Simulation summary

Calculations on V_S^× (site 3 of 3) in Ca6S5 in No. 12 (33-atom cell, S-rich) with r²SCAN+D4 yield an energy of formation of 5.42 eV.

With r²SCAN + SOC, we obtain for AgInSeS in No. 24 a valence-band spin splitting Δv of 4 meV, a valence-band spin-splitting coefficient α of 0.14 eV Å, a spin splitting of the conduction band of 0.00 meV and a k-linear conduction-band spin-splitting coefficient of 0.09 eV Å.